First-principles data

Formula  Space group  System  Method  Remark  Result
hexagonal Mn1 Na6 S4  P6<sub>3</sub>mc  -  HSE06 hybrid DFT  -  electronic dielectric constant 3.55; n 1.88; birefringence Δn 0.018; normal-incidence reflectivity from ε<sub>∞</sub> 0.094; clamped-ion polarisability 26.3 Å³ per formula unit
TaNi6Al  P4/mmm  -  HISS  -  density of states within about 0.2 eV of the Fermi energy 0.112 states/eV per atom
monoclinic Au1 Br6 I1 Rb2  P2<sub>1</sub>/c  -  r2SCAN+rVV10  -  Rb 4p orbital occupancy per atom 6.0; VBM-referenced center of mass of the occupied Rb 4p partial DOS -9.56 eV; Au 5d orbital occupancy per atom 9.2; VBM-referenced center of mass of the occupied Au 5d partial DOS -4.01 eV; I 5p orbital occupancy per atom 4.9; VBM-referenced center of mass of the occupied I 5p partial DOS -1.63 eV
GaCr3HfSe8  R3m  -  r2SCAN meta-GGA  -  hole effective mass in the ab plane 2.0 m₀; m<sub>h</sub>* (∥ c) 2.4 m₀
anhydrite (CaSO<sub>4</sub>)  Cmcm  sodium replacing calcium  r2SCAN with HSE06 band edges  further charges may be stable  acceptor ionization energy (0/1-) 1.71 eV; E<sub>CBM</sub> - E(0/1-) 6.38 eV
monoclinic Ba1 Se4 Sr1 Ti1  P2<sub>1</sub>/m  valence-band holes  r2SCAN + SOC  -  Seebeck coefficient S at T = 900 K and doping concentration 1e+18 cm⁻³ 726 μV K⁻¹; Seebeck coefficient S at T = 900 K and doping concentration 1e+19 cm⁻³ 528 μV K⁻¹; Seebeck coefficient S at T = 900 K and doping concentration 1e+20 cm⁻³ 330 μV K⁻¹; Seebeck coefficient S at T = 900 K and doping concentration 1e+21 cm⁻³ 132 μV K⁻¹
La2NiCoO6  R-3  at 600 K  r2SCAN+U  -  a-axis lattice thermal conductivity of a single 100 nm grain 1.7 W/(m K); grain-interior phonon thermal conductivity parallel to b at 100 nm grain size 1.7 W/(m K); intragranular κ<sub>lat</sub> along the c axis (grain size 100 nm) 1.9 W/(m K)
orthorhombic ordered YSb<sub>0.2</sub>P<sub>0.8</sub>  Immm  +6.75% shear strain between [010] and [001]  DFT-LDA  -  calculated bandgap energy 0.00 eV
orthorhombic Cu1 La2 Rh1 Zn4(001) surface  Amm2  terminated by half a plane of La, with 2 Zn and Cu beneath  r2SCAN meta-GGA  -  WF 3.13 eV
KMgCuS2  P2/c  at 4.5 GPa  HSE06 hybrid DFT  -  lowest zone-center optical phonon frequency (negative if imaginary) 46.10 cm^-1
monoclinic Ga1 Y2 Zn2  C2/m  -  r2SCAN meta-GGA  -  stiffness coefficient c<sub>46</sub> 1.5 GPa
KNaTeO3·3H2O  P31c  -  r2SCAN meta-GGA  -  ordinary refractive index 1.631; n<sub>c</sub> 1.590
O2 Ti1  -  diffusion of interstitial magnesium, rutile, q = +2  HSE06 hybrid DFT  this method missed its lab check  migration barrier along [0 0 1] 0.37 eV
tetragonal Ba1 Fe1 Nd2 S5  I4/mcm  -  r2SCAN meta-GGA  -  principal EFG component V<sub>zz</sub> at the Ba site -3.97 ×10²¹ V/m²; η<sub>Q</sub>(Ba) 0.00; modulus of the barium nuclear quadrupole coupling e²Qq/h 22.7 MHz; highest NQR transition frequency for Ba 11.3 MHz; principal EFG component V<sub>zz</sub> at the Fe site -4.46 ×10²¹ V/m²; η<sub>Q</sub>(Fe) 0.00
Hf2TiNiPd3As4  Pm  -  r2SCAN meta-GGA  -  DOS at E<sub>F</sub> with SOC 0.09 per eV per atom
orthorhombic As4 Ca5  Cmce  valence-band holes  r2SCAN + SOC  The undoped crystal's own electrons and holes change the coefficient by 10 μV/K or more up to 10¹⁹ per cm³ at 600 K and up to 10²⁰ at 900 K, and the second set's often at heavier doping and lower temperature too. Those values, of which some even have their sign reversed, hang on the gap, and on giving electrons and holes the same relaxation time. r2SCAN usually makes a gap too narrow. HSE06 gives these bands a gap of 0.80 eV  Seebeck coefficient S at T = 300 K and doping concentration 1e+18 cm⁻³ 471 μV K⁻¹; Seebeck coefficient S at T = 300 K and doping concentration 1e+19 cm⁻³ 276 μV K⁻¹; Seebeck coefficient S at T = 300 K and doping concentration 1e+20 cm⁻³ 109 μV K⁻¹; Seebeck coefficient S at T = 300 K and doping concentration 1e+21 cm⁻³ 27 μV K⁻¹